Simulation summary

At the r²SCAN+rVV10 with HSE06 band edges level, an Ag (111)/B4C (010) stack (remark: this method failed a lab check: a barrier's change between two metals on one substrate) shows an n-type Schottky barrier of 2.40 eV and a p-type Schottky barrier of 1.38 eV.
According to r²SCAN+rVV10 with HSE06 band edges, the Ag (111)–Hf-terminated SrHfO3 (101) (orthorhombic perovskite type) interface has an n-type Schottky barrier of 2.69 eV.
At the r²SCAN with HSE06 band edges level, the LaPt5/AlGaAs2 (001) metal-semiconductor junction (remark: this method failed its lab check) shows an n-type Schottky barrier of 1.06 eV and a p-type Schottky barrier of 0.68 eV.
At the r²SCAN with HSE06 band edges level, Yb3Ge5 on Ga2AsSb(001) (remark: this method failed a lab check: a barrier's change between two contacts on one III–V crystal; this method failed a lab check: a barrier's change between two nitrides or other such compounds on Si or Ge) shows an n-type Schottky barrier of -0.07 eV and a p-type Schottky barrier of 0.49 eV.
At the r²SCAN with hybrid band edges level, a Si3Ge channel with a Si0.5Sm0.5O1.27N0.32 dielectric (remark: a learned potential made the glass; this method failed its lab check; 4f levels left out) shows a barrier height for electrons going from the semiconductor to the insulator of 2.366 eV and a barrier height for holes going from the semiconductor to the insulator of 2.153 eV.
At the r²SCAN with hybrid band edges level, a 4H-SiC channel with a B0.7Dy0.3O1.5 dielectric (remark: a learned potential made the glass; this method failed a lab check: barrier for electrons; 4f levels left out) shows a barrier height for electrons going from the semiconductor to the insulator of 2.364 eV.
At the r²SCAN+rVV10 with HSE06 band edges level, a PrHg (110)/GaAs (110) stack (remark: this method failed a lab check: a barrier's change between two metals on one substrate; 4f levels left out) shows an n-type Schottky barrier of 0.63 eV and a p-type Schottky barrier of 0.68 eV.
According to r²SCAN+rVV10 with HSE06 band edges, P-3m1 Sc2C(01-11) on P21/c HfO2(11-1) (remark: this method failed a lab check: a barrier's change between two metals on one substrate) has an n-type Schottky barrier of 1.45 eV and a p-type Schottky barrier of 4.21 eV.
According to r²SCAN with HSE06 band edges, YH2 on GaN(10-10) (remark: this method failed its lab check) has an n-type Schottky barrier of 0.37 eV and a p-type Schottky barrier of 2.78 eV.
According to r²SCAN+rVV10 with HSE06 band edges, a ThRh3 (110)/HgCdO2 (11-1) stack (remark: this method failed a lab check: a barrier's change between two metals on one substrate) has an n-type Schottky barrier of -0.19 eV and a p-type Schottky barrier of 2.04 eV.
At the r²SCAN+rVV10 with HSE06 band edges level, an Al (111)/AlF3 (01-12) stack, fit 4 (remark: this method failed a lab check: a barrier's change between two metals on one substrate) shows an n-type Schottky barrier of 2.34 eV and a p-type Schottky barrier of 8.41 eV.
According to r²SCAN+rVV10 with HSE06 band edges, a Pd3Sn (111)/Ba3SiO5 (110) stack (remark: this method failed a lab check: a barrier's change between two metals on one substrate) has an n-type Schottky barrier of 2.65 eV and a p-type Schottky barrier of 2.29 eV.
At the r²SCAN+rVV10 with HSE06 band edges level, MoSi2N4 monolayer supported on TiSe2 (remark: this method failed a lab check: a barrier's change between two contacts, against spectra) shows an n-type Schottky barrier of 1.79 eV and a p-type Schottky barrier of 0.582 eV.
According to r²SCAN with hybrid band edges, amorphous Hf0.9Al0.1O1.19N0.51 on Ga2AsP (remark: a learned potential made the glass; this method failed its lab check) has a barrier height for electrons going from the semiconductor to the insulator of 0.933 eV and a barrier height for holes going from the semiconductor to the insulator of 1.633 eV.
At the r²SCAN with HSE06 band edges level, the Yb/BeTe (001) metal-semiconductor junction (remark: this method failed a lab check: a barrier's change between two contacts on one III–V crystal; this method failed a lab check: a barrier's change between two nitrides or other such compounds on Si or Ge) shows an n-type Schottky barrier of 0.669 eV and a p-type Schottky barrier of 1.74 eV.
At the r²SCAN+rVV10 with HSE06 band edges level, a Ti5Se4 (110)/La2O2Se (0001) stack (remark: this method failed a lab check: a barrier's change between two metals on one substrate) shows an n-type Schottky barrier of 0.935 eV and a p-type Schottky barrier of 2.33 eV.
According to r²SCAN with HSE06 band edges, the Pt3Pb/4H-SiC (000-1) metal-semiconductor junction (remark: this method failed its lab check) has an n-type Schottky barrier of 0.86 eV and a p-type Schottky barrier of 2.28 eV.
At the r²SCAN+rVV10 with HSE06 band edges level, an AuSn (10-11)/LaAsTe (101) stack (remark: this method failed a lab check: a barrier's change between two metals on one substrate) shows an n-type Schottky barrier of 0.11 eV.
According to r²SCAN+rVV10 with HSE06 band edges, an In (101)/BeAl2O4 (101) stack, fit 2 (remark: this method failed a lab check: a barrier's change between two metals on one substrate) has an n-type Schottky barrier of 3.59 eV and a p-type Schottky barrier of 4.81 eV.
At the r²SCAN+rVV10 with HSE06 band edges level, Tl(0001) on PbWO4(101) (scheelite structure) shows an n-type Schottky barrier of 1.53 eV.
At the r²SCAN+rVV10 with HSE06 band edges level, a cubic NbN (100)/CuScS2 (11-20) stack (remark: this method failed a lab check: a barrier's change between two metals on one substrate) shows an n-type Schottky barrier of 0.63 eV and a p-type Schottky barrier of 1.22 eV.
According to HSE, S substituting for Si at the TiSi(101)/Si(001) interface (1.69·10¹⁴ at./cm²) (remark: a nearly equal site gives another shift; a lone dopant may differ; an idealized interface; the same calculation in r2SCAN failed its lab check) has a barrier height for electrons (Φ_B,n) of 0.60 eV and a p-type Schottky barrier height of 0.56 eV.
At the r²SCAN with HSE06 band edges level, the ScSi/Ge (111) metal-semiconductor junction shows an n-type Schottky barrier of 0.369 eV and a p-type Schottky barrier of 0.284 eV.
According to r²SCAN+rVV10 with HSE06 band edges, a SrTl (110)/SrSnO3 (001) stack (remark: this method failed a lab check: a barrier's change between two metals on one substrate) has an n-type Schottky barrier of 0.21 eV and a p-type Schottky barrier of 3.36 eV.